We ran r²SCAN+U+rVV10 on scacchite (MnCl2) (R-3m) (remark: in its own antiferromagnetic order) and found that its net magnetic moment is 0.00 μB per formula unit.
We ran r²SCAN on BaZn2Si2 (I4/mmm) and found that its magnetic moment per formula unit is 0.00 μB.
When BiUO4 (R-3m) is calculated with r²SCAN+rVV10, the total magnetic moment is 1.00 μB per formula unit.
When LiOH (P4/nmm) is calculated with HSE06+D3, the magnetic moment is 0.00 μB per formula unit.
When CsFeS2 (Immm) is calculated with r²SCAN+rVV10, the magnetic moment is 0.00 μB/formula unit.
When Gd2YbMg2 (I4/mmm) is calculated with GGA-PBE, the magnetic moment is 0.00 μB/formula unit.
When NiPt (P-6m2) is calculated with r²SCAN, the net moment is 1.15 μB per formula unit.
When Sc3CrN4 (P2/c) is calculated with optPBE-vdW, the net magnetic moment is 0.00 μB/formula unit.
When NbV2MoO6 (R3) is calculated with RPBE (remark: doubtful; another spin order may be lower), the magnetic moment is 2.97 μB/formula unit.
We ran r²SCANh on Li2TiWO6 (R3) and found that its net moment per formula unit is 0.00 μB.
We ran HSE on CaZrTi2O7 (P-1) and found that its total spin moment is 0.00 μB/formula unit.
We ran r²SCAN on NaCuFe4O8 (R3m) and found that its net moment is 12.00 μB/formula unit.
We ran r²SCAN+D4 on hexagonal HgO and found that its total spin moment is 0.00 μB/formula unit.
We ran BEEF-vdW on Fe4Co6MnPd5 (P-1) (remark: another spin order may be lower) and found that its total magnetic moment per formula unit is 25.96 μB.
We ran r²SCAN+rVV10 on LaNiCl (P-3m1) and found that its magnetic moment is 0.00 μB/formula unit.
When TiAu2 (I4/mmm) is calculated with GGA-PBEsol, the net magnetic moment is 0.28 μB per formula unit.
We ran LDA (VWN) on Cu2RhCo4Ni (P4/mmm) (remark: another spin order may be lower) and found that its net moment per formula unit is 8.03 μB.
When LaCoPb (P4/nmm) is calculated with PBEsol+SOC (remark: another spin order may be lower), the total spin moment per formula unit is 0.84 μB.
When Ca4Ir6O19 (I23) is calculated with r²SCAN, the net moment per formula unit is 0.00 μB.
We ran r²SCAN on NdHfAl2 (R-3m) (remark: 4f moments left out) and found that its magnetic moment per formula unit is 0.09 μB.
When Ti2VMnOs4 (P4/mmm) is calculated with r²SCAN, the magnetic moment is 3.91 μB/formula unit.
When Rb2NbBr6 (I4/mmm) is calculated with r²SCAN+rVV10, the total magnetic moment is 0.00 μB/formula unit.
When NiNbSe3 (P21/m) is calculated with r²SCAN+rVV10, the net magnetic moment is 0.00 μB/formula unit.
When Y3Ge3Si2 (Fdd2) is calculated with r²SCAN, the total spin moment is 0.00 μB/formula unit.